[LDA] hexagonal Ni-Ag-Al compound NiAg₂Al₃ (P6̄m2): DOS near E_F (about ±0.4 eV) = 0.312 states/eV per atom
[optB88-vdW] MgNi3 (P-4m2), neutral Ni vacancy (12-fold site), 24-atom cell: DOS near E_F (about ±0.4 eV) = 1.205 states/eV per atom
[PBEsol] Sn2Pb9Si5 (R3m) (remark: doubtful): DOS near E_F (about ±0.4 eV) = 0.480 states/eV per atom
[r²SCAN+SOC] tetragonal Y-Fe-Ag compound Y₂FeAg (P4/mmm): DOS near E_F (about ±0.4 eV) = 0.876 states/eV per atom, max. atomic spin moment m_s = 2.020 μB, maximum on-site orbital magnetic moment (absolute value) = 0.048 μB
[PBEsol] orthorhombic Co-Cu compound CoCu₃ (Cmcm), spiral order, spins rotating in 90° steps: DOS near E_F (about ±0.4 eV) = 0.896 states/eV per atom, max. atomic spin moment m_s = 1.307 μB, relative energy vs. the run started with all spins parallel = 121.7 meV per Co atom
[TM] ScCoTiSi2 (C2/m): DOS near E_F (about ±0.4 eV) = 0.637 states/eV per atom
[r2SCAN] monoclinic strontium calcium niobium oxide Sr₂CaNbO₆ (P2₁/c): DOS near E_F (about ±0.4 eV) = 0.973 states/eV per atom
[SCAN+rVV10] D019 WCo3 (P63/mmc), Ga substituting for Co, 8.33% Ga: DOS near E_F (about ±0.4 eV) = 0.651 states/eV per atom, degree of spin polarisation around E_F = 11.93 %, total spin moment m_s of the cell = 5.119 μB, max. atomic spin moment m_s = 0.974 μB
[TM] RuPtCuAl3 (I4/mmm): DOS near E_F (about ±0.4 eV) = 0.242 states/eV per atom
[rVV10] trigonal ordered Hf₀.₇₅Ti₀.₂₅Se₂ (P3̄m1), Br-on-Se substitution (site 3 of 4), 1 out of 24: DOS near E_F (about ±0.4 eV) = 0.284 states/eV per atom
[r²SCAN+rVV10] trigonal zirconium niobium molybdenum sulfide ZrNb₂MoS₈ (P3m1), neutral antisite Mo on the Nb sublattice (site 2 of 2), 36-atom simulation cell (remark: doubtful): DOS near E_F (about ±0.4 eV) = 0.337 states/eV per atom, total spin moment m_s of the cell = 3.072 μB, max. atomic spin moment m_s = 0.527 μB
[PBEsol] rhombohedral cobalt gallium germanide Co₄GaGe₃ (R3): DOS near E_F (about ±0.4 eV) = 0.703 states/eV per atom, degree of spin polarisation around E_F = -24.92 %, max. atomic spin moment m_s = 0.268 μB